DFT results

DFT (r2SCAN) run on CeTe (Fm-3m) finished: formation energy from the elements = -1.72 eV/atom; vs experimental value: formation enthalpy = -72 kcal/mol, or -1.56 eV/atom (298 K)
DFT-LDA run on hexagonal Mg3Sc3Pt2 (P-62m, #189) finished: mean atomic volume = 19.4 Å³/atom